Simulation summary

With r2SCAN+rVV10, we obtain for SnO2Se2Cl8 in C2/c, no. 15 a Vzz(Sn) of 2.35 ×10²¹ V/m², an EFG asymmetry parameter η at the Sn site of 0.77, a Vzz(O) of 14.6 ×10²¹ V/m², an EFG asymmetry parameter η at the O site of 0.27, an absolute value of eQV_zz/h at the oxygen nucleus of 9.07 MHz and a highest pure quadrupole resonance frequency of oxygen of 2.68 MHz. With r2SCAN, we obtain for the Sc-Mg-Pt-Ga compound Sc2MgPt4Ga in P4/mmm, no. 123 a Vzz(Mg) of 0.75 ×10²¹ V/m², an EFG asymmetry parameter η at the Mg site of 0.00, an absolute value of eQV_zz/h at the magnesium nucleus of 3.59 MHz and a highest pure quadrupole resonance frequency of magnesium of 1.08 MHz. With r2SCAN+rVV10, we obtain for Na2In2GeSe6 in Cc, no. 9 a Vzz(Ge) of 1.36 ×10²¹ V/m², an EFG asymmetry parameter η at the Ge site of 0.80, an absolute value of eQV_zz/h at the germanium nucleus of 6.46 MHz and a highest pure quadrupole resonance frequency of germanium of 1.02 MHz. Calculations on the Zr-Co-Sn compound ZrCo2Sn2 in Pmmn, no. 59 with r2SCAN yield a Vzz(Zr) of -6.00 ×10²¹ V/m², an EFG asymmetry parameter η at the Zr site of 0.89, an absolute value of eQV_zz/h at the zirconium nucleus of 25.6 MHz and a highest pure quadrupole resonance frequency of zirconium of 6.88 MHz.